Computed values

| Formula | Space group | Case | Functional | Result | expt. |
|---|---|---|---|---|---|
| triclinic CrMn3O16P4 | P1 | - | harmonic phonons (r²SCAN+U, with PBEsol+U's Born charges) | upper limit over lower limit of the lowest-frequency gap in the r2SCAN+U phonon spectrum (set to 1 without a gap) 1.08; zero-point energy (r2SCAN+U) 93.0 meV atom⁻¹; vibrational entropy at 298 K (r2SCAN+U) 353 J/(mol K); harmonic isochoric heat capacity at 298 K from r2SCAN with a Hubbard U correction 384 J/(mol K) | - |
| Y3Cu8MgO16 | P1 | element: Mg | r²SCAN+U, harmonic | upper limit over lower limit of the lowest-frequency gap in the r2SCAN+U phonon spectrum (set to 1 without a gap) 1; zero-point energy (r2SCAN+U) 66.5 meV atom⁻¹; vibrational entropy at 298 K (r2SCAN+U) 512 J/(mol K); mean magnesium vibration frequency ⟨ω⟩ at the r²SCAN+U level 202 cm⁻¹; average Mg force constant from r2SCAN with a Hubbard U correction 64 N/m; RMS displacement of Mg along one axis at 0 K (r2SCAN+U) 0.0615 Å | - |
| hexagonal Cu3Ga2O6V | P6_3/mcm | - | harmonic phonons (r²SCAN+U, with PBEsol+U's Born charges) | upper limit over lower limit of the lowest-frequency gap in the r2SCAN+U phonon spectrum (set to 1 without a gap) 1.03; zero-point energy (r2SCAN+U) 64.4 meV atom⁻¹; vibrational entropy at 298 K (r2SCAN+U) 251 J/(mol K); harmonic isochoric heat capacity at 298 K from r2SCAN with a Hubbard U correction 230 J/(mol K) | - |
| NiTa2O6 | P42/mnm | - | harmonic phonons (r²SCAN+U, with PBEsol+U's Born charges) | upper limit over lower limit of the lowest-frequency gap in the r2SCAN+U phonon spectrum (set to 1 without a gap) 1; zero-point energy (r2SCAN+U) 68.3 meV atom⁻¹; vibrational entropy at 298 K (r2SCAN+U) 174.6 J/(mol K); harmonic isochoric heat capacity at 298 K from r2SCAN with a Hubbard U correction 169.2 J/(mol K) | - |
| orthorhombic O5PbTi2 | Pmmn | - | r²SCAN+U, harmonic | upper limit over lower limit of the lowest-frequency gap in the r2SCAN+U phonon spectrum (set to 1 without a gap) 1.11; zero-point energy (r2SCAN+U) 65.2 meV atom⁻¹; vibrational entropy at 298 K (r2SCAN+U) 177.6 J/(mol K) | - |
| monoclinic AlBO5Ti | P2_1/c | - | r²SCAN+U, harmonic | upper limit over lower limit of the lowest-frequency gap in the r2SCAN+U phonon spectrum (set to 1 without a gap) 1.01; zero-point energy (r2SCAN+U) 97.9 meV atom⁻¹; vibrational entropy at 298 K (r2SCAN+U) 88.0 J/(mol K) | - |
| rhombohedral CrGaO3 | R-3 | element: Ga | harmonic phonons (r²SCAN+U, with PBEsol+U's Born charges) | upper limit over lower limit of the lowest-frequency gap in the r2SCAN+U phonon spectrum (set to 1 without a gap) 1.03; zero-point energy (r2SCAN+U) 75.7 meV atom⁻¹; vibrational entropy at 298 K (r2SCAN+U) 74.5 J/(mol K); harmonic isochoric heat capacity at 298 K from r2SCAN with a Hubbard U correction 90.0 J/(mol K); mean gallium vibration frequency ⟨ω⟩ at the r²SCAN+U level 235 cm⁻¹; average Ga force constant from r2SCAN with a Hubbard U correction 275 N/m | - |
| orthorhombic dysprosium orthoferrite (DyFeO3) | Pnma | - | harmonic phonons (r²SCAN+U, with PBEsol+U's Born charges) | upper limit over lower limit of the lowest-frequency gap in the r2SCAN+U phonon spectrum (set to 1 without a gap) 1.06; zero-point energy (r2SCAN+U) 61.4 meV atom⁻¹; vibrational entropy at 298 K (r2SCAN+U) 101.5 J/(mol K); harmonic isochoric heat capacity at 298 K from r2SCAN with a Hubbard U correction 99.0 J/(mol K) | - |
| orthorhombic Ba3Cu2O5 | Immm | - | harmonic phonons (r²SCAN+U, with PBEsol+U's Born charges) | upper limit over lower limit of the lowest-frequency gap in the r2SCAN+U phonon spectrum (set to 1 without a gap) 1; zero-point energy (r2SCAN+U) 43.0 meV atom⁻¹; vibrational entropy at 298 K (r2SCAN+U) 278 J/(mol K); harmonic isochoric heat capacity at 298 K from r2SCAN with a Hubbard U correction 221 J/(mol K) | - |
| cubic CaNiO2 | Fd-3m | - | harmonic phonons (r²SCAN+U, with PBEsol+U's Born charges) | upper limit over lower limit of the lowest-frequency gap in the r2SCAN+U phonon spectrum (set to 1 without a gap) 1; zero-point energy (r2SCAN+U) 58.4 meV atom⁻¹; vibrational entropy at 298 K (r2SCAN+U) 77.2 J/(mol K); harmonic isochoric heat capacity at 298 K from r2SCAN with a Hubbard U correction 81.6 J/(mol K) | - |
| rhombohedral MgNi4O8 | R-3m | - | harmonic phonons (r²SCAN+U, with PBEsol+U's Born charges) | upper limit over lower limit of the lowest-frequency gap in the r2SCAN+U phonon spectrum (set to 1 without a gap) 1; zero-point energy (r2SCAN+U) 82.2 meV atom⁻¹; vibrational entropy at 298 K (r2SCAN+U) 172 J/(mol K); harmonic isochoric heat capacity at 298 K from r2SCAN with a Hubbard U correction 221 J/(mol K) | - |
| fayalite (iron orthosilicate) (Fe2SiO4) | - | element: Fe | harmonic phonons (r²SCAN+U, with PBEsol+U's Born charges) | upper limit over lower limit of the lowest-frequency gap in the r2SCAN+U phonon spectrum (set to 1 without a gap) 1.39; zero-point energy (r2SCAN+U) 76.1 meV atom⁻¹; vibrational entropy at 298 K (r2SCAN+U) 124.6 J/(mol K); harmonic isochoric heat capacity at 298 K from r2SCAN with a Hubbard U correction 126.0 J/(mol K); mean iron vibration frequency ⟨ω⟩ at the r²SCAN+U level 198 cm⁻¹; average Fe force constant from r2SCAN with a Hubbard U correction 156 N/m | standard entropy = 148 J/(mol K) (fayalite, 298 K), heat capacity = 132.8 J/(mol K) (298 K) |
| monoclinic O9ScV3 | C2/c | - | r²SCAN+U, harmonic | upper limit over lower limit of the lowest-frequency gap in the r2SCAN+U phonon spectrum (set to 1 without a gap) 1.12; zero-point energy (r2SCAN+U) 75.3 meV atom⁻¹; vibrational entropy at 298 K (r2SCAN+U) 272 J/(mol K) | - |
| tetragonal Ca2FeMo3O12 | I4_1/a | element: Fe | harmonic phonons (r²SCAN+U, with PBEsol+U's Born charges) | upper limit over lower limit of the lowest-frequency gap in the r2SCAN+U phonon spectrum (set to 1 without a gap) 1.6; zero-point energy (r2SCAN+U) 69.2 meV atom⁻¹; vibrational entropy at 298 K (r2SCAN+U) 373 J/(mol K); harmonic isochoric heat capacity at 298 K from r2SCAN with a Hubbard U correction 337 J/(mol K); mean iron vibration frequency ⟨ω⟩ at the r²SCAN+U level 126 cm⁻¹; average Fe force constant from r2SCAN with a Hubbard U correction 66 N/m | - |
| orthorhombic lithium manganese(III) oxide (LiMnO2) | - | - | harmonic phonons (r²SCAN+U, with PBEsol+U's Born charges) | upper limit over lower limit of the lowest-frequency gap in the r2SCAN+U phonon spectrum (set to 1 without a gap) 1; zero-point energy (r2SCAN+U) 67.6 meV atom⁻¹; vibrational entropy at 298 K (r2SCAN+U) 68.8 J/(mol K); harmonic isochoric heat capacity at 298 K from r2SCAN with a Hubbard U correction 76.4 J/(mol K) | - |
| orthorhombic Fe4O5 | Cmcm | - | harmonic phonons (r²SCAN+U, with PBEsol+U's Born charges) | upper limit over lower limit of the lowest-frequency gap in the r2SCAN+U phonon spectrum (set to 1 without a gap) 1; zero-point energy (r2SCAN+U) 59.7 meV atom⁻¹; vibrational entropy at 298 K (r2SCAN+U) 179.1 J/(mol K); harmonic isochoric heat capacity at 298 K from r2SCAN with a Hubbard U correction 180.9 J/(mol K) | - |